Simulation summary

Calculations on Al₃Cm₃Si₃O₁₂N₂ (space group #5) with r2SCAN yield a total spin magnetization with SOC of 6.84 μB per formula unit.
Calculations on CuNi₉Sn₂ (space group #123) with r2SCAN yield a total spin magnetization with SOC of 2.68 μB per formula unit.
Calculations on GeLa₅Sn₂ (space group #55) with r2SCAN yield a total spin magnetization with SOC of 2.76 μB per formula unit.
Calculations on Au₂Te₂Y₅ (space group #64) with r2SCAN+rVV10 yield a total spin magnetization with SOC of 0.34 μB per formula unit.
With r2SCAN, we obtain for Ni2PtAl (space group I-4m2) a total spin magnetization with SOC of 0.95 μB per formula unit.
Calculations on Ag3IrBr7 (space group Cm) with r2SCAN+rVV10 yield a total spin magnetization with SOC of 0.82 μB per formula unit.
Calculations on In₂Mn₃O₁₄Sb₃ (space group #12) with r2SCAN+U yield a total spin magnetization with SOC of 4.00 μB per formula unit.
Calculations on Mn2TeO6 (space group Pbcm) with r2SCAN+U yield a total spin magnetization with SOC of 8.00 μB per formula unit.
With r2SCAN, we obtain for Y12Ni6Sn (space group Im-3) a total spin magnetization with SOC of 1.77 μB per formula unit.
With r2SCAN, we obtain for CeK₃O₉Pu₂ (space group #8) a total spin magnetization with SOC of 4.73 μB per formula unit.
With r2SCAN+rVV10, we obtain for AsBa₆I₃Pt₂ (space group #12) a total spin magnetization with SOC of 0.51 μB per formula unit.
With r2SCAN, we obtain for Cu₃Hf₂Pt (space group #99) a total spin magnetization with SOC of 0.21 μB per formula unit.
Calculations on HfTi2Pd9 (space group P4/mmm) with r2SCAN yield a total spin magnetization with SOC of 0.13 μB per formula unit.
Calculations on B₂Co₄Ta (space group #65) with r2SCAN yield a total spin magnetization with SOC of 5.38 μB per formula unit.
With r2SCAN, we obtain for Ba₅In₂Sb (space group #140) a total spin magnetization with SOC of 2.32 μB per formula unit.
Calculations on Hf2NiSb (space group P21/m) with r2SCAN yield a total spin magnetization with SOC of 0.25 μB per formula unit.
Calculations on Au₂ClCs₆I₂ (space group #12) with r2SCAN+rVV10 yield a total spin magnetization with SOC of 0.99 μB per formula unit.
Calculations on V3Rh3Ir2 (space group Immm) with r2SCAN yield a total spin magnetization with SOC of 1.83 μB per formula unit.
Calculations on C₂I₇Y₆ (space group #12) with r2SCAN+rVV10 yield a total spin magnetization with SOC of 0.18 μB per formula unit.
With r2SCAN+rVV10, we obtain for AgK₂Pa₂Se₆ (space group #15) a total spin magnetization with SOC of 0.82 μB per formula unit.